First-principles data

We ran r²SCAN on 54.8ZnO·19Ga2O3·26.2SnO2 glass (remark: a learned potential made the glass) and found that its static k value is 14.277.
We ran r²SCAN on Si0.69Zr0.18Al0.13O0.63N0.87 glass (remark: a learned potential made the glass) and found that its static k value is 9.976.
We ran r²SCAN on Zr0.69Mg0.31O1.167N0.349 glass (remark: a learned potential made the glass) and found that its static k value is 22.251.
When 73.9Ta2O5·26.1TiO2 glass is calculated with r²SCAN (remark: a learned potential made the glass), the static k value is 22.276.
When amorphous Ti49Zr37Hf14 oxide is calculated with r²SCAN (remark: a learned potential made the glass), the static k value is 26.668.
When Ge44Te32Se24 glass is calculated with r²SCAN (remark: a learned potential made the glass), the static k value is 24.6.
We ran r²SCAN on amorphous Zr53Ta47 oxide (remark: a learned potential made the glass) and found that its static k value is 22.235.
When amorphous Si57Al34Y9 oxide is calculated with r²SCAN (remark: a learned potential made the glass), the static k value is 6.803.